FeCo6Zn3 (space group P21/m) / DFT-r2SCAN / unit cell volume (Z = 2) 231.4 Å³
Ba2OSe (space group P4/nmm) / r2SCAN+rVV10 / unit cell volume 232.6 Å³ / number of atoms in the cell 8
CaMnTeSO8 (space group P3m1) / DFT-r2SCAN / unit cell volume 173.7 Å³ / number of formula units Z 1
NbNiAs (space group P-62m) / DFT (LDA) / unit cell volume 122.5 Å³ / number of formula units Z 3
NiTi(OH)6 (space group R3) / r2SCAN+U+rVV10 / unit cell volume (hexagonal axes) 320.9 Å³ / number of atoms in the cell 42 / volume per atom 7.640 Å³
Pd2PtAl2 (space group Cmc21) / DFT-r2SCAN / unit cell volume (Z = 4) 294.0 Å³
TiNb2O3 (space group P4/mmm) / r2SCAN+U / unit cell volume 72.48 Å³ / number of atoms in the cell 6
K3AcOs2O9 (space group P-3m1) / DFT-r2SCAN / unit cell volume (15 atoms) 216.6 Å³ / volume per atom 14.44 Å³
HfZrO4 (space group P-4m2) / DFT-PBE / unit cell volume (6 atoms) 67.74 Å³
VMoN2 (space group Pmm2) / DFT-PBEsol / unit cell volume (4 atoms) 36.55 Å³ / volume per atom 9.139 Å³
Ca2PtNiN (space group P4/mmm) / MACE-MPA-0 (machine-learned potential) / unit cell volume (Z = 1) 88.49 Å³
Hf2TiC2 (space group C2/m) / DFT-r2SCAN / unit cell volume (Z = 4) 280.3 Å³
SrAl2Te4 (space group P4/nbm) / AM05 / unit cell volume (14 atoms) 456.6 Å³
YAg3Si2O7 (space group P63/m) / DFT-r2SCAN / unit cell volume 1080 Å³ / number of atoms in the cell 78
YAP (YAlO3) / vdW-DF-cx / unit cell volume 203.8 Å³ / number of atoms in the cell 20
InAl3AsBi3 (space group Amm2) / rev-vdW-DF2 / unit cell volume (Z = 2) 515.3 Å³